Computed values

cubic CuBr (110)/tetragonal InGaP$_{2}$ (112) [zincblende (110)] interface, coincidence cell 2 / r2SCAN+rVV10 with HSE06 band edges (remark: not checked against measurements) / E$_{v}$(CuBr) - E$_{v}$(InGaP$_{2}$) -0.21 eV / E$_{c}$(CuBr) - E$_{c}$(InGaP$_{2}$) 0.20 eV
antifluorite Li$_{2}$O (111)/palmierite-type Ba$_{3}$P$_{2}$O$_{8}$ (0001) interface / r2SCAN+rVV10 with HSE06 band edges / E$_{v}$(Li$_{2}$O) - E$_{v}$(Ba$_{3}$P$_{2}$O$_{8}$) 1.27 eV / E$_{c}$(Li$_{2}$O) - E$_{c}$(Ba$_{3}$P$_{2}$O$_{8}$) 0.882 eV
orthorhombic PtF4(100)/rhombohedral LiCoO2(0001) / r2SCAN+rVV10 with HSE06 band edges / E$_{v}$(PtF$_{4}$) - E$_{v}$(LiCoO$_{2}$) -0.0593 eV / E$_{c}$(PtF$_{4}$) - E$_{c}$(LiCoO$_{2}$) -1.01 eV
cubic CaS (100)/rock-salt NiO (100) interface / r2SCAN+rVV10 with HSE06 band edges / E$_{v}$(CaS) - E$_{v}$(NiO) -0.315 eV / E$_{c}$(CaS) - E$_{c}$(NiO) -1.55 eV
orthorhombic GeS (100)/orthorhombic PtF$_{4}$ (110) interface / r2SCAN+rVV10 with HSE06 band edges / E$_{v}$(GeS) - E$_{v}$(PtF$_{4}$) 0.80 eV / E$_{c}$(GeS) - E$_{c}$(PtF$_{4}$) -0.81 eV
hexagonal BN (0001)/cubic CeO$_{2}$ (111) interface, coincidence cell 2 / r2SCAN+rVV10 with HSE06 band edges / E$_{v}$(BN) - E$_{v}$(CeO$_{2}$) 0.859 eV / E$_{c}$(BN) - E$_{c}$(CeO$_{2}$) 2.90 eV
Cmc21 Ge2ON2(110) on C2/m As2Te3(001) / r2SCAN+rVV10 with HSE06 band edges / E$_{v}$(Ge$_{2}$ON$_{2}$) - E$_{v}$(As$_{2}$Te$_{3}$) -1.98 eV / E$_{c}$(Ge$_{2}$ON$_{2}$) - E$_{c}$(As$_{2}$Te$_{3}$) 1.81 eV
orthorhombic BaTiO$_{3}$ (010)/tetragonal AlInP$_{2}$ (100) [zincblende (110)] interface / r2SCAN+rVV10 with HSE06 band edges / E$_{v}$(BaTiO$_{3}$) - E$_{v}$(AlInP$_{2}$) -3.40 eV / E$_{c}$(BaTiO$_{3}$) - E$_{c}$(AlInP$_{2}$) -2.07 eV
rhombohedral Bi$_{2}$Te$_{2}$Se (0001)/tetragonal BaMoO$_{4}$ (101) interface / r2SCAN+rVV10 with HSE06 band edges / E$_{v}$(Bi$_{2}$Te$_{2}$Se) - E$_{v}$(BaMoO$_{4}$) 1.80 eV / E$_{c}$(Bi$_{2}$Te$_{2}$Se) - E$_{c}$(BaMoO$_{4}$) -3.43 eV
monoclinic Ba$_{3}$P$_{14}$ (010)/monoclinic TiS$_{3}$ (001) interface / r2SCAN+rVV10 with HSE06 band edges / E$_{v}$(Ba$_{3}$P$_{14}$) - E$_{v}$(TiS$_{3}$) 0.376 eV / E$_{c}$(Ba$_{3}$P$_{14}$) - E$_{c}$(TiS$_{3}$) 1.72 eV
cubic KMgF$_{3}$ (110)/monoclinic Ga$_{2}$O$_{3}$ (100) interface / r2SCAN+rVV10 with HSE06 band edges / E$_{v}$(KMgF$_{3}$) - E$_{v}$(Ga$_{2}$O$_{3}$) -3.50 eV / E$_{c}$(KMgF$_{3}$) - E$_{c}$(Ga$_{2}$O$_{3}$) 2.13 eV
tetragonal SrAu$_{2}$O$_{4}$ (100)/orthorhombic ScAlN$_{2}$ (100) [wurtzite (11-20)] interface / r2SCAN+rVV10 with HSE06 band edges / E$_{v}$(SrAu$_{2}$O$_{4}$) - E$_{v}$(ScAlN$_{2}$) -1.10 eV / E$_{c}$(SrAu$_{2}$O$_{4}$) - E$_{c}$(ScAlN$_{2}$) -2.18 eV
orthorhombic SrZrO$_{3}$ (010)/cubic BaZrO$_{3}$ (100) interface / r2SCAN+rVV10 with HSE06 band edges / E$_{v}$(SrZrO$_{3}$) - E$_{v}$(BaZrO$_{3}$) -0.335 eV / E$_{c}$(SrZrO$_{3}$) - E$_{c}$(BaZrO$_{3}$) 0.289 eV
P63/mmc WSe2(0001) on P63/mmc TlInS2(0001) / r2SCAN+rVV10 with HSE06 band edges / E$_{v}$(WSe$_{2}$) - E$_{v}$(TlInS$_{2}$) -0.83 eV / E$_{c}$(WSe$_{2}$) - E$_{c}$(TlInS$_{2}$) -0.20 eV
rock-salt LuN (100)/orthorhombic AlGaN$_{2}$ (100) [wurtzite (11-20)] interface / r2SCAN+rVV10 with HSE06 band edges / E$_{v}$(LuN) - E$_{v}$(AlGaN$_{2}$) 1.79 eV / E$_{c}$(LuN) - E$_{c}$(AlGaN$_{2}$) -1.54 eV
cubic Cu$_{3}$TaS$_{4}$ (100)/rock-salt CdO (100) interface / r2SCAN+rVV10 with HSE06 band edges / E$_{v}$(Cu$_{3}$TaS$_{4}$) - E$_{v}$(CdO) 0.147 eV / E$_{c}$(Cu$_{3}$TaS$_{4}$) - E$_{c}$(CdO) 2.12 eV
I-42d MgGeP2(110) on I-42d AgGaS2(110) / r2SCAN+rVV10 (remark: not checked against measurements) / E$_{v}$(MgGeP$_{2}$) - E$_{v}$(AgGaS$_{2}$) 0.22 eV / E$_{c}$(MgGeP$_{2}$) - E$_{c}$(AgGaS$_{2}$) 0.33 eV
cubic KBr (100)/orthorhombic antiperovskite Ba$_{3}$GeO (010) interface / r2SCAN+rVV10 with HSE06 band edges / E$_{v}$(KBr) - E$_{v}$(Ba$_{3}$GeO) -4.59 eV / E$_{c}$(KBr) - E$_{c}$(Ba$_{3}$GeO) 0.347 eV
P42/mnm MgSb2O6(100) on Fm-3m GeTe(100) / r2SCAN+rVV10 with HSE06 band edges / E$_{v}$(MgSb$_{2}$O$_{6}$) - E$_{v}$(GeTe) -3.70 eV / E$_{c}$(MgSb$_{2}$O$_{6}$) - E$_{c}$(GeTe) -0.71 eV
cubic YN (100)/hexagonal CdS (11-20) interface / r2SCAN+rVV10 with HSE06 band edges / E$_{v}$(YN) - E$_{v}$(CdS) 0.59 eV / E$_{c}$(YN) - E$_{c}$(CdS) -0.53 eV
half-Heusler TaRuSb (100)/α-Mg$_{3}$Sb$_{2}$ (10-11) interface / r2SCAN+rVV10 with HSE06 band edges / E$_{v}$(TaRuSb) - E$_{v}$(Mg$_{3}$Sb$_{2}$) -0.288 eV / E$_{c}$(TaRuSb) - E$_{c}$(Mg$_{3}$Sb$_{2}$) 0.441 eV
orthorhombic TcP$_{3}$ (100)/InSe (0001) (P-6m2) interface / r2SCAN+rVV10 with HSE06 band edges / E$_{v}$(TcP$_{3}$) - E$_{v}$(InSe) 0.16 eV / E$_{c}$(TcP$_{3}$) - E$_{c}$(InSe) 0.01 eV
tetragonal WO$_{3}$ (001)/tetragonal ZnGa$_{2}$S$_{4}$ (100) interface / r2SCAN+rVV10 with HSE06 band edges / E$_{v}$(WO$_{3}$) - E$_{v}$(ZnGa$_{2}$S$_{4}$) -0.90 eV / E$_{c}$(WO$_{3}$) - E$_{c}$(ZnGa$_{2}$S$_{4}$) -2.80 eV
cubic KTaO$_{3}$ (110)/2H-AgAlO$_{2}$ (10-10) interface / r2SCAN+rVV10 with HSE06 band edges / E$_{v}$(KTaO$_{3}$) - E$_{v}$(AgAlO$_{2}$) -2.37 eV / E$_{c}$(KTaO$_{3}$) - E$_{c}$(AgAlO$_{2}$) -1.82 eV
SiC (111)B (F-43m)/rhombohedral Ca$_{2}$Pt$_{3}$O$_{8}$ (0001) interface / r2SCAN+rVV10 with HSE06 band edges / E$_{v}$(SiC) - E$_{v}$(Ca$_{2}$Pt$_{3}$O$_{8}$) 1.54 eV / E$_{c}$(SiC) - E$_{c}$(Ca$_{2}$Pt$_{3}$O$_{8}$) 0.80 eV
tetragonal LaOF (101)/hexagonal MoTe$_{2}$ (0001) interface / r2SCAN+rVV10 with HSE06 band edges / E$_{v}$(LaOF) - E$_{v}$(MoTe$_{2}$) -1.62 eV / E$_{c}$(LaOF) - E$_{c}$(MoTe$_{2}$) 3.57 eV
cubic Si (100)/orthorhombic InPO$_{4}$ (011) interface / r2SCAN+rVV10 with HSE06 band edges / E$_{v}$(Si) - E$_{v}$(InPO$_{4}$) 2.89 eV / E$_{c}$(Si) - E$_{c}$(InPO$_{4}$) -0.520 eV
tetragonal AgIn$_{5}$Se$_{8}$ (001)/cubic AlAs (110) interface / r2SCAN+rVV10 with HSE06 band edges / E$_{v}$(AgIn$_{5}$Se$_{8}$) - E$_{v}$(AlAs) 0.271 eV / E$_{c}$(AgIn$_{5}$Se$_{8}$) - E$_{c}$(AlAs) -0.528 eV
P-4m2 AlInAs2(112) [zincblende (110)] on Pnma Na2S5(110) / r2SCAN+rVV10 with HSE06 band edges / E$_{v}$(AlInAs$_{2}$) - E$_{v}$(Na$_{2}$S$_{5}$) 1.16 eV / E$_{c}$(AlInAs$_{2}$) - E$_{c}$(Na$_{2}$S$_{5}$) -0.22 eV
tetragonal AgAlSe$_{2}$ (110)/tetragonal MgSiAs$_{2}$ (110) interface / r2SCAN+rVV10 (remark: not checked against measurements) / E$_{v}$(AgAlSe$_{2}$) - E$_{v}$(MgSiAs$_{2}$) -0.46 eV / E$_{c}$(AgAlSe$_{2}$) - E$_{c}$(MgSiAs$_{2}$) -0.13 eV
cubic BaO (100)/cubic PtP$_{2}$ (100) interface / r2SCAN+rVV10 with HSE06 band edges / E$_{v}$(BaO) - E$_{v}$(PtP$_{2}$) -2.33 eV / E$_{c}$(BaO) - E$_{c}$(PtP$_{2}$) -0.857 eV
monoclinic As$_{2}$Te$_{3}$ (100)/orthorhombic FeP$_{2}$ (010) interface / r2SCAN+rVV10 with HSE06 band edges / E$_{v}$(As$_{2}$Te$_{3}$) - E$_{v}$(FeP$_{2}$) 1.00 eV / E$_{c}$(As$_{2}$Te$_{3}$) - E$_{c}$(FeP$_{2}$) 0.0507 eV